DFT results

formula & space group & method & NN Zn–Zn separation [Å] & closest Zn–Al contact distance [Å] & closest Ti–Al contact distance [Å] & closest Ti–Zn contact distance [Å] \\
\hline
Ti3Zn2Al2 & Immm & DFT-r2SCAN & 2.40 & 2.47 & 2.73 & 2.83 \\